Calculated properties

r2SCAN predicts that NbV₂Pd₉ [I4/mmm] has a rigidity modulus of 82 GPa and an elastic modulus (E) of 215 GPa.
r2SCAN predicts that Tl₂PdSe₂ [Pbam] has a rigidity modulus of 9 GPa and an elastic modulus (E) of 26 GPa.